| Compound | Symmetry | Theory | Result |
|---|---|---|---|
| NiV | P4/mmm | PET-OMat-S (machine-learned potential) | cell volume 23.71 Å³; number of atoms in the cell 2 |
| Ba₂Cd₂O₂STe | P3m1 | r²SCAN+rVV10 | volume of the unit cell 204.6 Å³; number of formula units Z 1 |
| CdCl₂P₄Si₄ | P3̄m1 | r2SCAN | unit cell volume (11 atoms) 248.9 Å³; volume per atom 22.63 Å³ |
| Sc₃Ti₂Zn₃ | Immm | r2SCAN | cell volume V (16 atoms) 292.6 Å³ |
| In₂SbSe | C2/m | r2SCAN | unit cell volume 212.0 Å³; number of atoms in the cell 8 |
| ordered Si₀.₅Ge₀.₅BiTe₃ | P31m | HSE06+D3(BJ) | volume of the unit cell 311.2 Å³; number of atoms in the cell 10 |
| Ga2SeS | P3m1 | r²SCAN+D3(BJ) | conventional cell volume (8 atoms) 183.9 Å³ |
| CHf₂N₂Nb₂ | Imm2 | HISS | volume of the conventional unit cell (14 atoms) 177.0 Å³; volume per atom 12.64 Å³ |
| LiTaF6 | R-3 | r2SCAN | volume of the unit cell (hexagonal axes, Z = 3) 320.6 Å³; volume per atom 13.36 Å³ |
| AsO₆PbSb | P312 | WC | volume of the unit cell (Z = 1) 125.9 Å³; volume per atom 13.99 Å³ |
| ordered In₀.₆Ga₀.₄P | I4̄m2 | PET-OMAD-S (machine-learned potential) | unit cell volume 464.2 Å³; number of atoms in the cell 20 |
| CdO₄Sn₃ | P4/mmm | PBE | unit-cell volume 130.5 Å³; number of formula units Z 1 |
| La2Mo2N5 | P4/mmm | r2SCAN | cell volume (Z = 1) 122.1 Å³ |
| La₃LuO₁₃Si₃Sr | P2₁ | r2SCAN | cell volume 567.4 Å³; number of formula units Z 2; volume per atom 13.51 Å³ |
| PtCd | P213 | r²SCAN+rVV10 | volume of the conventional unit cell (8 atoms) 139.0 Å³ |
| Cr | Pm-3n | r2SCAN | cell volume V (8 atoms) 91.68 Å³ |
| InOSc₂ | Cmcm | r²SCAN+rVV10 | unit-cell volume 277.0 Å³; number of formula units Z 4 |
| B₂O₈Sb₂Th | R3̄m | r²SCAN+rVV10 | volume of the unit cell (hexagonal axes, 39 atoms) 462.1 Å³ |
| CrIr₃ | Pm3̄m | OFR2 | unit cell volume 54.32 Å³; number of atoms in the cell 4 |
| B₂Co₃Lu | P6/mmm | PBE | unit cell volume (6 atoms) 63.87 Å³ |
| CrCuF₆K | P1̄ | r2SCAN | unit cell volume 255.8 Å³; number of atoms in the cell 18 |
| S₂Sb | C2/m | MACE-MPA-0+D3(BJ) (machine-learned potential) | volume of the unit cell (24 atoms) 552.6 Å³ |
| Se₄TaW | P6̄m2 | PBE+D3(BJ) | unit cell volume 123.6 Å³; number of formula units Z 1 |
| Hf₂Se₆Zr | P3̄1m | r²SCAN+D3(BJ)-ATM | unit cell volume (Z = 1) 230.0 Å³ |